Computed values

compound	space group	method	remark	magnetic moment per formula unit [μB]
Cu₄O₉P₂	No. 62	r²SCAN	-	0.00
NiCo₃Nb₆Si₂	No. 166	r²SCAN	-	3.81
Au₇Ni	No. 225	r²SCAN	-	0.00
CdPoO₃	No. 9	r2SCAN+rVV10	-	0.00
Ti4Pb2C3	P-3m1	r²SCAN	-	0.00
MoScPr₂O₆	No. 14	r²SCAN	4f moments left out	0.00
ZnAgCsCl₅	No. 15	r2SCAN+rVV10	-	0.00
Mg2ZrO3	P-3m1	r²SCAN	-	0.00
MoReS₃Se	No. 156	LDA	-	0.22
Ru2FeSn	Fm-3m	BLYP	-	4.20
NiCoFeV	No. 47	r²SCAN	doubtful	1.84
Mn₂Ti	No. 194	r²SCAN	-	0.00
AmAcN₂	No. 166	r²SCAN	-	5.98
thortveitite (Sc2Si2O7)	C2/m	r2SCAN0	-	0.00
Pd₂La₂S	No. 164	r²SCAN	-	0.00
CsTe₂O₆	No. 166	HSE	-	0.00